Computed values

Calculations on alpha-Sr2CrO4 (space group I4/mmm) with PBEsol+DMFT yield an electronic heat capacity coefficient γ of 49.553 mJ/(mol K²).
Calculations on HfV3S3Se5 (space group Pm) with PBEsol+DMFT yield an electronic heat capacity coefficient γ of 53.22 mJ/(mol K²).
Calculations on Ca3Rh(CN)3 (space group P6_3/m) with r2SCAN yield a vibrational entropy (50 K) of 19 J/(mol K), a vibrational entropy (100 K) of 65 J/(mol K), a vibrational entropy (200 K) of 152 J/(mol K), a vibrational entropy (298 K) of 221 J/(mol K), a vibrational entropy (600 K) of 364 J/(mol K) and a vibrational entropy (1000 K) of 481 J/(mol K).
With r2SCAN, we obtain for La8SnGe5 (space group I-4) an energy above hull of 10 meV/atom, a cohesive energy of 4.82 eV/atom, a states at Fermi level of 0.03 per eV per atom, an unenhanced Sommerfeld coefficient of 0.8 mJ/(mol K²), a density of 6.22 g/cm³ and a formation energy with spin-orbit coupling of -0.959 eV/atom.
With r2SCAN, we obtain for YScCu2As4 (space group P4mm) an energy above hull of 14 meV/atom, a cohesive energy of 4.28 eV/atom, a states at Fermi level of 0.21 per eV per atom, an unenhanced Sommerfeld coefficient of 3.92 mJ/(mol K²) and a density of 6.53 g/cm³.
Calculations on Nb2WB6 (space group R-3m) with PBEsol+DMFT yield an electronic heat capacity coefficient γ of 9.009 mJ/(mol K²).
With PBEsol+DMFT, we obtain for Zr3Pd2In (space group P4/mmm) an electronic heat capacity coefficient γ of 10.992 mJ/(mol K²).
Calculations on Ag3RuF8 (space group C222) with r2SCAN yield an energy above hull of 80 meV/atom, a cohesive energy of 3.37 eV/atom, a states at Fermi level of 0.14 per eV per atom, an unenhanced Sommerfeld coefficient of 3.8 mJ/(mol K²) and a density of 4.42 g/cm³.
Calculations on La2Ni2Al (space group Immm) with PBEsol+DMFT yield an electronic heat capacity coefficient γ of 10.395 mJ/(mol K²).
Calculations on Y2PdPt4Si3 (space group P-4m2) with r2SCAN yield an energy above hull of 90 meV/atom, a cohesive energy of 5.96 eV/atom, a states at Fermi level of 0.50 per eV per atom, an unenhanced Sommerfeld coefficient of 11.8 mJ/(mol K²), a density of 10.84 g/cm³ and a formation energy with spin-orbit coupling of -1.033 eV/atom.
With PBEsol+DMFT, we obtain for CoNiCuSn2 (space group P3m1) an electronic heat capacity coefficient γ of 8.525 mJ/(mol K²).
Calculations on the (100) HoNi2Ge2 surface (space group I4/mmm) (4.0-Å-thick slab) with PBEsol+DMFT (remark: not the ground state) yield an electronic heat capacity coefficient γ of 9.295 mJ/(mol K²).